According to r2SCAN meta-GGA, As3ScZr2 (#12) has a NN Zr–As separation of 2.73 angstrom and a NN Sc–As separation of 2.75 angstrom.

According to r2SCAN+rVV10, a ZnSiN2 (100)/GdVO4 (110) junction has a separation work of 1.24 J/m², a shortest nearest-neighbour distance across the interface of 1.62 angstrom and an interfacial dipole energy of -0.748 eV.

At the r2SCAN+rVV10 level, PbRb2Se4Th (#10) (at 300 K) shows a phonon frequency at which cumulative κ_lat reaches 50% of the total of 33 cm-1 and a phonon frequency at which cumulative κ_lat reaches 90% of the total of 94 cm-1.

At the r2SCAN meta-GGA level, InZn2Zr (#123) shows a reflection dip wavelength λ_dip of 680 nm and a minimum reflectance of the dip of 41 %.

At the DFT-LDA level, a neutral Te vacancy in Mo2SSe2Te (#160) (24-atom cell) shows a theoretical widest band gap in the vicinity of the Fermi level of 0.339 eV and a theoretical electronic gap between occupied and empty levels of 0.339 eV.

At the r2SCAN+rVV10 level, BaAgAuGeS4 (C2) shows a theoretical derivative of the smallest direct gap with respect to ln V of 3.84 eV and a bulk modulus (K) of 38.2 GPa.

According to r2SCAN+SOC, a neutral Zn antisite on the Si site in CaSi2SrZn2 (#164) (24-atom cell) has a density of states within about 0.4 eV of the Fermi energy of 0.295 states/eV per atom.

According to r2SCAN+U, NiO2Ra (#63) has a magnetic moment per atom of 0.00 μB/atom.